triclinic CaCoC (space group P-1, #2) / r2SCAN meta-GGA / Fermi-level DOS projected onto Ca 3d orbitals (per eV per Ca atom): 0.28 / Fermi-level DOS projected onto Co 3d orbitals (per eV per Co atom): 0.84 / Fermi-level DOS projected onto C 2p orbitals (per eV per C atom): 0.35
Ta4FeC2 (space group Cmcm) / r2SCAN + spin-orbit coupling / MCA constant: 1.26 MJ/m³ / magnetocrystalline anisotropy (MCA): 0.73 meV per magnetic atom / spin contribution to the magnetization: 0.17 T
monoclinic Sr2InTaO6 (space group C2/m, #12), (11-1) slab, Sr2O2-terminated, with O beneath and, on the other side, O-terminated, with InTaO2 beneath / r2SCAN meta-GGA / surface energy γ̄ (mean of top and bottom surfaces): 1.24 J m-2 / occupied surface-state level above the bulk VBM: 0.60 eV / energy separation of unfilled surface states below the conduction-band bottom: 0.83 eV / mean surface stress (fxx + fyy)/2 (tension positive): 1.5 N/m
rhombohedral Mo3Co3Al2 (space group R32, #155), (10-10) slab, 4.0 Å film / DFT (PBEsol) / electron work function: 4.43 eV
monoclinic V2WS6 (space group C2/m, #12) / r2SCAN+rVV10 / N(EF) with SOC: 0.24 per eV per atom / cohesive energy Ec including the spin-orbit interaction: 4.91 eV/atom
Ca2Ir2Zn3 (space group C2/m) / r2SCAN meta-GGA / imaginary part of the interband dielectric function at 0.5 eV: 79 / imaginary part of the interband dielectric function at 0.75 eV: 55 / imaginary part of the interband dielectric function at 1 eV: 30 / imaginary part of the interband dielectric function at 1.25 eV: 23 / imaginary part of the interband dielectric function at 1.5 eV: 22 / imaginary part of the interband dielectric function at 2 eV: 13
K2UTiS6 (space group Cm) / r2SCAN meta-GGA / mean Bader atomic volume of potassium: 20.8 Å³ / mean Bader atomic volume of uranium: 17.3 Å³ / mean Bader atomic volume of titanium: 9.1 Å³ / mean Bader atomic volume of sulfur: 29.2 Å³
BaSrMg2Si2 (space group P4mm) / PET-OMAD-S (machine-learned potential) / bulk modulus B: 38 GPa
enargite-type copper thiophosphate / r2SCAN meta-GGA / electric field gradient (EFG) Vzz at phosphorus nuclei: 0.22 ×10²¹ V/m² / ηQ(P): 0.57
tetragonal BaZn2Sn2 (space group P4/nmm, #129) / r2SCAN meta-GGA / phonon energy ħω below which 50% of the resistivity ρ(77 K) arises: 8.0 meV
CoAuSe2 (space group R-3m) / r2SCAN + spin-orbit coupling (remark: The undoped crystal's own electrons and holes change the coefficient by 10 μV/K or more up to 10²⁰ per cm³ at 300 K, up to 10²⁰ at 600 K and up to 10²¹ at 900 K, and the second set's often at heavier doping and lower temperature too. Those values, of which some even have their sign reversed, hang on the overlap, and on giving electrons and holes the same relaxation time. r2SCAN can close a real gap. HSE06 gives these bands a gap of 0.36 eV) / ratio of a-axis electrical conductivity to relaxation time at 300 K without doping: 10 ×10¹⁸ per Ω m s / ratio of a-axis electrical conductivity to relaxation time at 600 K without doping: 14 ×10¹⁸ per Ω m s / ratio of a-axis electrical conductivity to relaxation time at 900 K without doping: 19 ×10¹⁸ per Ω m s / intrinsic c-axis conductivity per unit relaxation time (σc/τ) at T = 300 K: 15 ×10¹⁸ per Ω m s / intrinsic c-axis conductivity per unit relaxation time (σc/τ) at T = 600 K: 20 ×10¹⁸ per Ω m s / intrinsic c-axis conductivity per unit relaxation time (σc/τ) at T = 900 K: 27 ×10¹⁸ per Ω m s
rhombohedral LaAcN2 (space group R-3m, #166) / r2SCAN meta-GGA / energy above the convex hull: 22 meV/atom / atomization energy per atom: 5.65 eV/atom / density: 8.22 g/cm3 / formation enthalpy with spin-orbit coupling: -1.390 eV/atom
orthorhombic Fr2AgCoF6 (space group Immm, #71) / HSE06 hybrid DFT / calculated E_gap: 2.86 eV
Sr5Nb4O15 (space group P-3m1), electrons / HSE06 + spin-orbit coupling / absolute Seebeck coefficient S(T = 600 K) at doping level N = 1e+18 cm⁻³: -713 μV/K / absolute Seebeck coefficient S(T = 600 K) at doping level N = 1e+19 cm⁻³: -516 μV/K / absolute Seebeck coefficient S(T = 600 K) at doping level N = 1e+20 cm⁻³: -328 μV/K / absolute Seebeck coefficient S(T = 600 K) at doping level N = 1e+21 cm⁻³: -167 μV/K
orthorhombic SrCu6Sn6 (space group Immm, #71) / r2SCAN meta-GGA / enthalpy of formation: -0.01 eV/atom
orthorhombic BaCrTe3 (space group Pbcm, #57) / r2SCAN+rVV10 / electric field gradient (EFG) Vzz at barium nuclei: -4.60 ×10²¹ V/m² / ηQ(Ba): 0.25 / Ba quadrupolar coupling constant CQ (absolute value): 26.2 MHz / highest NQR transition frequency for Ba: 13.3 MHz / electric field gradient (EFG) Vzz at chromium nuclei: -0.66 ×10²¹ V/m² / ηQ(Cr): 0.62
monoclinic silver zinc phosphate (space group P21, #4), Zn_Ag defect, site 2a at 0.04 0 -0.0, in equilibrium with the phases into which the crystal would decompose / r2SCAN with HSE06 band edges (remark: further charges may be stable) / defect formation energy at the valence band maximum (q = +1): -1.00 eV / defect formation energy at the valence band maximum (q = -1): 6.36 eV
monoclinic Cu2RuO5 (space group C2/m, #12) / r2SCAN meta-GGA / energy above the convex hull: 110 meV/atom / atomization energy per atom: 4.28 eV/atom / density: 4.85 g/cm3
rhombohedral Ba3YMnS6 (space group R-3c, #167) / r2SCAN+rVV10 / magnetisation μ0M: 0.17 T / DOS spin polarization at EF: 100 %
orthorhombic Ti3MnB4 (space group Pmmm, #47) / r2SCAN meta-GGA / average Ti Bader charge: 1.46 e / average Mn Bader charge: -0.68 e / average B Bader charge: -0.93 e
La2LuV3O12 (space group C2/c) / r2SCAN meta-GGA / magnetic moment: 0.00 μB/atom
monoclinic bismuth oxide (space group C2/m, #12) / G0W0@r2SCAN (with r2SCAN's spin-orbit coupling added) / calculated lowest direct G₀W₀ quasiparticle gap including SOC: 3.10 eV / calculated ΔEg (direct minus fundamental, SOC-corrected G0W0): 0.18 eV
monoclinic BaSr2BiO6 (space group P21/c, #14) / r2SCAN meta-GGA / mean Bader atomic volume of barium: 24.1 Å³ / mean Bader atomic volume of strontium: 17.6 Å³ / mean Bader atomic volume of bismuth: 12.7 Å³ / mean Bader atomic volume of oxygen: 16.5 Å³
cubic FeCo (110)/rhombohedral Cs2O (0001) interface / r2SCAN+rVV10 (remark: this method failed a lab check: work of separation) / work of separation: 0.62 J m-2